DFT results

r2SCAN predicts that the (011) facet of Pb2Re2O9 (C2/c) has a surface ionization potential of 7.80 eV.